DFT results

[dielectric-dependent PBE0] Hf₀.₉Dy₀.₁O₁.₉₅/4H-SiC gate stack (remark: a learned potential made the glass; 4f levels left out): calculated insulator gap = 6.018 eV
[dielectric-dependent PBE0] Ti₀.₆Nb₀.₄O₂.₂/4H-SiC gate stack (remark: a learned potential made the glass): calculated insulator gap = 5.000 eV
[dielectric-dependent PBE0] B₀.₉Ti₀.₁O₁.₅₅/4H-SiC gate stack (remark: a learned potential made the glass): calculated insulator gap = 8.672 eV